Computed values

formula & symmetry & case & theory & remark & result \\
\hline
AgCaSbTe$_{3}$ & #11 & antimony-site tin ($\mathrm{Sn_{Sb}}$) & r2SCAN+rVV10 with HSE06 band edges & - & (0/−1) acceptor level above the valence band 0.00 eV; (0/−1) acceptor level below the conduction band 1.21 eV \\
corundum (Al$_{2}$O$_{3}$) & - & germanium–magnesium defect pair ($\mathrm{Ge_{Al}}$–$\mathrm{Mg_{Al}}$) & r2SCAN & - & (0/−2) transition level above the valence band 5.30 eV \\
Hf3Ni4Bi4 & I-42m & Te on Bi's site, site 4c at 0 0.5 0 & HSE06 & further charges may be stable & (+1/0) donor level above the valence band 0.56 eV; (+1/0) donor level below the conduction band 0.00 eV \\
wurtzite AlN & P63mc & interstitial Al & DD-RSH-CAM & - & (+3/+1) transition level above the valence band 4.28 eV; (+3/+1) transition level below the conduction band 2.19 eV; (+1/0) donor level above the valence band 5.58 eV; (+1/0) donor level below the conduction band 0.89 eV \\
low quartz (O$_{2}$Si) & - & magnesium–sodium defect pair ($\mathrm{Mg_{Si}}$–$\mathrm{Na_{i}}$) & HSE06 & - & (0/−1) acceptor level above the valence band 2.21 eV; (0/−1) acceptor level below the conduction band 5.58 eV \\
Cu$_{2}$S$_{3}$Si & #36 & sulfur-site fluorine ($\mathrm{F_{S}}$), 4a site at (0, 0.34, 0.84) & r2SCAN with HSE06 band edges & - & (+1/0) donor level above the valence band 0.76 eV; (+1/0) donor level below the conduction band 1.63 eV; (0/−1) acceptor level above the valence band 0.76 eV; (0/−1) acceptor level below the conduction band 1.63 eV \\
chalcopyrite As$_{2}$BeSn & - & tin-site chromium ($\mathrm{Cr_{Sn}}$) & r2SCAN with HSE06 band edges & - & (0/−1) acceptor level above the valence band 0.53 eV; (0/−1) acceptor level below the conduction band 0.80 eV; (−1/−2) double acceptor level above the valence band 1.25 eV; (−1/−2) double acceptor level below the conduction band 0.09 eV \\
FeAl3 & P42/mnm & Si on Al's site, site 8j at 0.34 0.34 0.26 & r2SCAN with HSE06 band edges & further charges may be stable & (+1/0) donor level above the valence band 0.65 eV; (+1/0) donor level below the conduction band 0.01 eV \\
La(CN2)Cl & P21/m & interstitial N & HSE06 & - & (+3/+2) triple donor level above the valence band 0.43 eV; (+3/+2) triple donor level below the conduction band 4.23 eV; (0/−1) acceptor level above the valence band 1.99 eV; (0/−1) acceptor level below the conduction band 2.67 eV; (−1/−3) transition level above the valence band 3.05 eV; (−1/−3) transition level below the conduction band 1.61 eV \\
monoclinic ZrO2 & P21/c & S on O's site, site 4e at 0.43 0.17 0.66 & r2SCAN with HSE06 band edges & further charges may be stable & (+4/+2) transition level above the valence band 1.50 eV; (+4/+2) transition level below the conduction band 3.70 eV; (+2/0) transition level above the valence band 1.98 eV; (+2/0) transition level below the conduction band 3.22 eV; (0/−2) transition level above the valence band 5.13 eV; (0/−2) transition level below the conduction band 0.07 eV \\
BeO$_{3}$Zn$_{2}$ & #44 & beryllium self-interstitial ($\mathrm{Be_{i}}$) & r2SCAN with HSE06 band edges & further charges may be stable & (+2/+1) double donor level above the valence band 3.35 eV; (+2/+1) double donor level below the conduction band 0.22 eV; (+1/0) donor level above the valence band 3.52 eV; (+1/0) donor level below the conduction band 0.06 eV \\
amorphous O$_{0.625}$Al$_{0.25}$Hf$_{0.125}$ & - & hafnium-site cobalt ($\mathrm{Co_{Hf}}$), avg. over sites & HSE06 & this method failed its lab check; a learned potential made the glass & (0/−1) acceptor level above the valence band 1.03 eV; (0/−1) acceptor level below the conduction band 4.71 eV; (−1/−2) double acceptor level above the valence band 2.42 eV; (−1/−2) double acceptor level below the conduction band 3.31 eV \\
diamond cubic Si & Fd-3m & Bi on Si's site next to a vacancy of Si & r2SCAN & - & (+1/0) donor level above the valence band 0.04 eV; (0/−1) acceptor level above the valence band 0.56 eV \\
hexagonal InGaO3 & P63/mmc & interstitial H & DD-RSH-CAM & - & (+1/0) donor level above the valence band 4.46 eV; (+1/0) donor level below the conduction band 0.02 eV \\
OZn & - & copper–sulfur defect pair ($\mathrm{Cu_{Zn}}$–$\mathrm{S_{O}}$) & r2SCAN & Cu_Zn–S_O can rearrange into a lower defect; at or just beyond a band edge in HSE06 & (0/−1) acceptor level above the valence band 1.60 eV \\
Ca5Ga2Sb6 & Pbam & C on Sb's site, site 4g at 0.16 0.82 0 & HSE06 & - & (0/−1) acceptor level above the valence band 0.02 eV; (0/−1) acceptor level below the conduction band 0.35 eV \\